Simulation summary

Compound & Symmetry & Case & Theory & Result \\
\hline
CoFe4 & P-3m1, No. 164 & - & PBEsol+DMFT & Sommerfeld coefficient 23.180 mJ/(mol K²) \\
Rh3CaGe2 & P6/mmm, No. 191 & -3% strain applied along the [0001] axis & PBEsol+DMFT & Sommerfeld coefficient 5.820 mJ/(mol K²) \\
Ni2PdPt(11-20) slab & R-3m, No. 166 & 5.3 Å thin film & PBEsol+DMFT & Sommerfeld coefficient 53.16 mJ/(mol K²) \\
Ni3Pr7 & P63mc, No. 186 & - & r2SCAN meta-GGA & E_hull 6 meV per atom; DOS at the Fermi level 1.00 per eV per atom; bare Sommerfeld coefficient 23.7 mJ/(mol K²); density 6.96 g/cm^3 \\